Formula; Space group; Functional; Result
SrY2B2O7; R32; SevenNet-0 (machine-learned potential); unit cell volume (hexagonal axes, 36 atoms) 674.6 Å³
BaScZn2Ge2; P-3m1; AM05; "unit-cell volume (6 atoms) 128.6 Å³; volume per atom 21.43 Å³"
GeSiN2O; Cc; HSE06; "cell volume (Z = 4) 256.2 Å³; volume per atom 12.81 Å³"
TiAl2SrO6; P4/mmm; r²SCAN; volume of the conventional unit cell (10 atoms) 98.05 Å³
CdLiAgO2; C2/m; r²SCAN; "unit cell volume 257.3 Å³; number of atoms in the cell 20"
Ga3InAsSb3; P3m1; r²SCAN; "unit cell volume 230.9 Å³; number of atoms in the cell 8"
HfSnO4; Cmmm; r²SCAN; "volume of the unit cell 147.4 Å³; number of atoms in the cell 12"
BaZnOS; Cmcm; r²SCAN; "unit cell volume (16 atoms) 312.5 Å³; volume per atom 19.53 Å³"
Zr2TcIn; P4/mmm; r²SCAN; conventional cell volume (4 atoms) 79.80 Å³
MoZrSi; Pnma; PET-OMat-S (machine-learned potential); conventional cell volume (Z = 4) 203.6 Å³
AlMnNi2; I4/mmm; r²SCAN; "conventional cell volume (8 atoms) 95.92 Å³; volume per atom 11.99 Å³"
Al4P3As; Pmm2; HSE06; "unit-cell volume 168.3 Å³; number of formula units Z 1"